Simulation summary

With r²SCAN, we obtain for orthorhombic NbCuP₂ in Pnma a resistivity times mean free path along worst axis of 24.1 ×10⁻¹⁶ Ω m².